With r2SCAN meta-GGA, we obtain for hexagonal IrV3Zr2 (P63/mmc) a density of states at the Fermi level with spin-orbit coupling of 0.79 per eV per atom and a cohesive energy with SOC of 5.70 eV atom⁻¹.
With DFT (PBEsol), we obtain for In3Al2P3Sb2 (R3m) (remark: without LO-TO splitting) a highest phonon wavenumber at q = 0 (without LO–TO splitting) of 420 1/cm.
With r2SCAN meta-GGA, we obtain for tetragonal IrRhSrB2 (I-4m2) a reflectance at 450 nm of 36 %, a reflectance at 550 nm of 36 %, a reflectance at 633 nm of 37 % and a reflectance at 650 nm of 37 %.
Calculations on a nearest-neighbor Hf_La–Hf_La pair in hexagonal lanthanum oxide with r2SCAN meta-GGA yield a complex binding energy for Hf_La^{•} + Hf_La^{•} -> (Hf_La–Hf_La)^{••} (> 0 is attractive) of 0.29 eV.
With r2SCAN meta-GGA, we obtain for monoclinic V2Ta4Ge3C3 (C2/c) a density of states at the Fermi level with spin-orbit coupling of 0.36 per eV per atom.
With r²SCAN+U+rVV10, we obtain for monoclinic MoAg3Br2Cl6 (C2/m) an intraband plasma frequency of 0.58 eV, a root mean square (RMS) electron velocity on the Fermi surface of 1.39 ×10⁵ m/s, a figure of merit ρ0λ of 226 ×10⁻¹⁶ Ω m², a plasma frequency along the direction where it is lowest of 0.38 eV, an ωp,max of 0.83 eV and a resistivity × MFP along the best axis of 124 ×10⁻¹⁶ Ω m².
With r2SCAN meta-GGA, we obtain for BaCu4TiO(PO4)4 (P4212) (at 600 K) a frequency at which the normalised accumulated lattice thermal conductivity reaches 50% of 52 1/cm and a frequency at which the normalised accumulated lattice thermal conductivity reaches 90% of 281 1/cm.
Calculations on monoclinic VTi2Na3Te6 (C2/m) with r²SCAN+rVV10 yield a V quadrupolar coupling constant CQ (absolute value) of 3.81 MHz and a max. NQR freq. (V) of 0.814 MHz.